{"formula": "Ni12Pt3Cu", "sg": "P4/mmm", "xc": "r2SCAN meta-GGA", "minimum nickel–copper bond distance d_min [angstrom]": 2.47, "closest Ni–Ni contact distance [angstrom]": 2.47, "minimum nickel–platinum bond distance d_min [angstrom]": 2.55}
{"formula": "Cu₃Se₈", "sg": "#148", "xc": "r2SCAN meta-GGA", "closest Se–Se contact distance [angstrom]": 2.31, "minimum copper–selenium bond distance d_min [angstrom]": 2.55}